Computed values

MACE-MPA-0 (machine-learned potential) predicts that Cd3HgZn2Se6 (cadmium mercury zinc selenide) (P1, No. 1) has a formation energy from the elements of -0.59 eV per atom.
r²SCAN predicts that GeN3Sc4 (P63/mmc, No. 194) has a formation energy from the elements of -1.83 eV per atom.
r2SCAN0 predicts that Ce3Ga3Ge2O10S3 (P-62c) has a formation energy from the elements of -2.48 eV per atom.
AM05 predicts that intermetallic Rh2AgGa3 (P4/mmm, No. 123) has a formation energy from the elements of -0.45 eV per atom.
r²SCAN predicts that Ba3SnS5 (Pnma) has a formation energy from the elements of -1.82 eV per atom.
r²SCAN gives Mn2Fe3Ge (I41/amd) a formation energy from the elements of -0.01 eV per atom.
PBEsol gives CoPdB2 (cobalt palladium boride) (Pmc21, No. 26) a formation energy from the elements of -0.17 eV per atom.
r²SCAN predicts that Mg9Ir2Te59O130 (P1) has a formation energy from the elements of -1.24 eV per atom.
r²SCAN gives intermetallic Sc2MgAl (P4/mmm, No. 123) a formation energy from the elements of -0.26 eV per atom.
r2SCAN+D4 predicts that Ga2S5 (gallium sulfide) (C2/m, No. 12) has a formation energy from the elements of -0.49 eV per atom.
r2SCAN+rVV10 gives B2MoS4 (P-6m2, No. 187) a formation energy from the elements of -0.68 eV per atom.
r²SCAN predicts that intermetallic Ni7IrZn4 (P-1, No. 2) has a formation energy from the elements of -0.13 eV per atom.
r2SCAN+D3(BJ) predicts that antimony(III) telluride (P21/m, No. 11) has a formation energy from the elements of -0.06 eV per atom. Measurements on Sb2Te3 (rhombohedral, R-3m) find a formation enthalpy of -56.5 kJ/mol (298 K).
r²SCAN predicts that intermetallic BaPdIn2Sn (I4mm, No. 107) has a formation energy from the elements of -0.67 eV per atom.
PBEsol gives lanthanum yttrium sulfide (Cmcm, No. 63) a formation energy from the elements of -2.21 eV per atom.
B3LYP gives 1T-zirconium(IV) sulfide (remark: it relaxed far from the starting structure) a formation energy from the elements of -1.82 eV per atom. Experimentally, it has a formation enthalpy of -135.3 kcal/mol (298 K).
PBEsol gives Ca6Tl2O (calcium thallium oxide) (Fm-3m, No. 225) a formation energy from the elements of -0.91 eV per atom.
r2SCAN+U+rVV10 gives Rb2MnI5 (rubidium manganese iodide) (I4mm, No. 107) a formation energy from the elements of -1.11 eV per atom.
r²SCAN predicts that intermetallic ScMgPd (I4mm, No. 107) has a formation energy from the elements of -0.57 eV per atom.
r²SCAN gives intermetallic Ca2LaAg (Cmcm, No. 63) a formation energy from the elements of -0.11 eV per atom.
r²SCAN predicts that B2MgO6Si (R-3, No. 148) has a formation energy from the elements of -2.78 eV per atom.
vdW-DF2 predicts that intermetallic TaIr2 (Cmmm, No. 65) (remark: doubtful: it includes the strain energy of another functional's geometry) has a formation energy from the elements of -0.55 eV per atom.
HSE06 predicts that CaPdAlSi2 (calcium palladium aluminum silicide) (I-4m2, No. 119) (remark: doubtful: it includes the strain energy of another functional's geometry) has a formation energy from the elements of -0.68 eV per atom.
r²SCAN predicts that O7Rb2Si2Zr (P21/m, No. 11) has a formation energy from the elements of -3.04 eV per atom.
SevenNet-0 (machine-learned potential) predicts that Ir6PbGe5 (iridium lead germanide) (R32, No. 155) has a formation energy from the elements of -0.25 eV per atom.
rVV10 gives C16H22Br6F2N2Sn (P-1) a formation energy from the elements of -0.38 eV per atom.
HSE06 predicts that ordered Sc2In0.5Ga0.5N (P-6m2, No. 187) has a formation energy from the elements of -1.31 eV per atom.
PBEsol gives PbCrF6 (lead chromium fluoride) (Fm-3m, No. 225) a formation energy from the elements of -2.42 eV per atom.
r2SCAN+D4 predicts that LaBr2 (P-3m1) has a formation energy from the elements of -1.98 eV per atom.
r²SCAN gives AlCaGeN3 (P21, No. 4) a formation energy from the elements of -1.09 eV per atom.
LDA gives Sr2PdSe (strontium palladium selenide) (R-3m, No. 166) (remark: doubtful: it includes the strain energy of another functional's geometry) a formation energy from the elements of -1.16 eV per atom.
r²SCAN gives a random solid solution of Sc0.631Y0.369N (Fm-3m, No. 225) a formation energy from the elements of -2.04 eV per atom.